Computed values

In2SiS3 (P-1)
functional: r2SCAN+rVV10
total magnetic moment: 0.00 μB/formula unit

VCr₄N₃ (P6₃/mmc)
functional: r²SCAN
remark: doubtful; another spin order may be lower
total magnetic moment: 7.96 μB/formula unit

NpInSr₂S₆ (P2₁/c)
functional: r2SCAN+rVV10
magnetic moment: 2.0 μB/formula unit

Ir₂Pr₂Li (Immm)
functional: GGA-PBEsol
remark: 4f moments left out
magnetic moment: 0.00 μB/formula unit

Ta₃Pr₃N₈ (P2₁/c)
functional: r²SCAN
remark: 4f moments left out
total spin moment: 0.00 μB per formula unit

CsPbVSe4 (P21/c)
functional: r2SCAN+rVV10
net magnetic moment: 0.00 μB per formula unit

Sn₄BiNa₁₁O₁₆ (P2)
functional: r2SCAN+rVV10
magnetic moment: 0.00 μB per formula unit

NaFeO2 (I-42d)
functional: r²SCAN
total magnetic moment per formula unit: 0.00 μB

Co₃Fe₂O₅ (C2/m)
functional: r²SCAN
remark: another spin order may be lower
net moment per formula unit: 17.0 μB

K3GdV2O8 (P-3m1)
functional: PBE+U
remark: another spin order may be lower
total spin moment: 7.0 μB per formula unit

BeNi₃Fe₅Ti₃Sc₁₂ (R3m)
functional: r²SCAN
net moment per formula unit: 0.00 μB

GaAlCu₂Co₂Ru₂ (P4mm)
functional: r²SCAN
remark: another spin order may be lower
magnetic moment: 4.38 μB/formula unit

RbB6H (Pm-3m)
functional: r²SCAN
total magnetic moment: 0.00 μB per formula unit

ZrPt (Pnma)
functional: r²SCAN
total spin moment per formula unit: 0.00 μB

Al₂Ru₅ (R3̄m)
functional: r2SCAN-L
remark: another spin order may be lower
total magnetic moment per formula unit: 2.03 Bohr magnetons

CdK₂SiTe₄ (I4̄2m)
functional: r2SCAN+rVV10
total spin moment per formula unit: 0.00 μB